DFT results

When CaHF (P4<sub>2</sub>22) is calculated with HSE, the E<sub>onset</sub> (α = 10 μm⁻¹) is 5.068 eV, the reflectance at 589 nm is 5.840 %, the refractive index n (λ = 589 nm) is 1.637, the extinction coefficient at 589 nm is 0.000, the refractive index n (λ = 193 nm) is 1.950 and the extinction coefficient at 193 nm is 0.342.
Measurements on Sc2Ge2O7 (C2/m) at ambient pressure find a refractive index of 1.847. We ran HSE on thortveitite-type Sc<sub>2</sub>Ge<sub>2</sub>O<sub>7</sub> (C2/m) (at 6 GPa) and found that its E<sub>onset</sub> (α = 10 μm⁻¹) is 7.111 eV, its reflectance at 589 nm is 7.896 %, its refractive index n (λ = 589 nm) is 1.782, its extinction coefficient at 589 nm is 0.000, its refractive index n (λ = 193 nm) is 2.128 and its extinction coefficient at 193 nm is 0.000.
We ran HSE12 on Ca<sub>2</sub>ZnCdP<sub>2</sub> (P2/m) (2 + 2 superlattice) and found that its E<sub>onset</sub> (α = 10 μm⁻¹) is 2.545 eV, its reflectance at 589 nm is 33.12 %, its refractive index n (λ = 589 nm) is 3.708, its extinction coefficient at 589 nm is 0.104, its refractive index n (λ = 193 nm) is 1.129 and its extinction coefficient at 193 nm is 1.955.
When Ag<sub>2</sub>CdSnTe<sub>4</sub> (I-42m) (+2% uniaxial strain along [001]) is calculated with HSE, the E<sub>onset</sub> (α = 10 μm⁻¹) is 1.456 eV, the reflectance at 589 nm is 28.30 %, the refractive index n (λ = 589 nm) is 2.938, the extinction coefficient at 589 nm is 0.940, the refractive index n (λ = 193 nm) is 1.645 and the extinction coefficient at 193 nm is 2.027.
When In3GaAl2As6 (Cm) (+1.2% biaxial strain in the (001) plane) is calculated with r²SCANh, the E<sub>onset</sub> (α = 10 μm⁻¹) is 2.404 eV, the reflectance at 589 nm is 32.19 %, the refractive index n (λ = 589 nm) is 3.601, the extinction coefficient at 589 nm is 0.265, the refractive index n (λ = 193 nm) is 1.673 and the extinction coefficient at 193 nm is 2.799.
When Hg<sub>2</sub>BiSbO<sub>6</sub> (R-3) is calculated with evGW@r²SCAN, the E<sub>onset</sub> (α = 10 μm⁻¹) is 3.316 eV, the reflectance at 589 nm is 17.07 %, the refractive index n (λ = 589 nm) is 2.408, the extinction coefficient at 589 nm is 0.000, the refractive index n (λ = 193 nm) is 2.182 and the extinction coefficient at 193 nm is 1.083.